crystal	space group	system	functional	remark	surface energy σ [J/m2]
MgAg3	P63/mmc	(0001) surface, 4.7 Å film	r2SCAN+SOC	doubtful: it includes the strain energy of another functional's geometry	0.87
InGa3Al2As6	C2	(100) surface, 6.1 Å film	DFT (r2SCAN)	-	0.81
monoclinic Na<sub>4</sub>ZnTeO<sub>6</sub> (0 1 0)	C2/m, no. 12	-	DFT (r2SCAN)	-	0.71
hexagonal SrGaGe (0001)	P6<sub>3</sub>/mmc, no. 194	top layer half a layer of Sr, then Ge	DFT (r2SCAN)	-	1.00
La2OSe2	Cmc21	(100) surface, 4.2 Å film	r2SCAN+rVV10	-	0.76
Li3TaO4	C2/m	(010) surface, 6.1 Å film	DFT (r2SCAN)	-	1.25
Mg2PI	Pna21	(100) surface	DFT (r2SCAN)	-	0.49
orthorhombic Fe<sub>2</sub>Pd<sub>6</sub>Cu (1 0 0)	Fmmm, no. 69	7.8-Å-thick slab	DFT (PBEsol)	-	1.95
orthorhombic TaW<sub>2</sub>B (0 0 1)	Pmmn, no. 59	-	DFT (r2SCAN)	-	4.12
hexagonal tungsten bronze-type aluminum trifluoride (1 1 0)	-	top layer half a layer of Al<sub>2</sub>F<sub>2</sub>, then 4 F	DFT (r2SCAN)	-	0.64
triclinic Ba<sub>3</sub>Te<sub>4</sub>O<sub>11</sub> (1 0 -1)	P-1, no. 2	-	r2SCAN+rVV10	-	0.50
orthorhombic Li<sub>4</sub>PbO<sub>4</sub> (lithium orthoplumbate)	Cmcm, no. 63	(1 1 1) slab, top layer O, then 3 Li	DFT (r2SCAN)	-	1.00
NiRh3Cd2	R-3m	(01-12) surface, no spin	DFT (r2SCAN)	-	1.61
pentlandite nonacobalt octasulfide (3 3 1)	-	-	DFT (r2SCAN)	-	1.10
tetragonal Rh<sub>4</sub>Co (1 1 0)	I4/m, no. 87	4.2-Å-thick slab	DFT (PBEsol)	-	3.03
HfVMo	Imma	(211) surface	DFT (r2SCAN)	-	2.61
PrRu₂P₂ (103) surface	I4/mmm, #139	outermost layer Ru, subsurface P	DFT (r2SCAN)	-	1.39
monoclinic CeTeO<sub>5</sub> (1 0 -2)	C2/c, no. 15	-	DFT (r2SCAN)	-	0.91
monoclinic BaPb<sub>7</sub>Ti<sub>12</sub>O<sub>32</sub> (0 1 0)	Cm, no. 8	-	r2SCAN+rVV10	-	1.23
triclinic Ag(AsF<sub>6</sub>)<sub>2</sub> (1 0 0)	P-1, no. 2	top layer F, then 2 F	r2SCAN+rVV10	-	0.20
rutile-type cobalt difluoride (1 1 0)	-	top layer F, then Co<sub>2</sub>F<sub>2</sub>	r2SCAN+U	-	0.69
tetragonal PrNb<sub>2</sub>Ir<sub>2</sub> (1 0 4)	I4/mmm, no. 139	-	DFT (r2SCAN)	-	1.87
orthorhombic Cs<sub>2</sub>AgCl<sub>3</sub> (0 1 2)	Pnma, no. 62	top layer Cs, then AgCl<sub>2</sub>, Cs and Cl	r2SCAN+rVV10	-	0.30
tetragonal SrCu<sub>2</sub>Al<sub>9</sub> (3 1 2)	I4<sub>1</sub>/amd, no. 141	-	DFT (r2SCAN)	-	0.87
tetragonal CaPdAuGa<sub>2</sub> (1 0 0)	P4/nmm, no. 129	6.3-Å-thick slab	DFT (r2SCAN)	-	1.03
rhombohedral Sc<sub>3</sub>B<sub>4</sub>C (01-18)	R-3m, no. 166	-	DFT (r2SCAN)	-	2.02
ZnScGaS4	I-4	(101) surface	DFT (r2SCAN)	-	0.47
monoclinic Ba<sub>7</sub>B<sub>4</sub>S<sub>13</sub> (0 1 0)	C2/c, no. 15	-	r2SCAN+rVV10	-	0.37
monoclinic Ti<sub>5</sub>O<sub>2</sub> (1 0 0)	C2/c, no. 15	top layer Ti, then O, Ti, Ti and Ti	DFT (r2SCAN)	-	2.08
tetragonal Ag<sub>2</sub>AuVS<sub>4</sub> (1 0 0)	I-42m, no. 121	11.1-Å-thick slab	DFT (PBEsol)	-	0.21
Ra2Ba3AuSb3	P63/mcm	(10-11) surface	DFT (r2SCAN)	perhaps lowered by a distortion	0.51
Mn5SiO12	Cmmm	(100) surface, another cut	DFT (r2SCAN)	-	1.29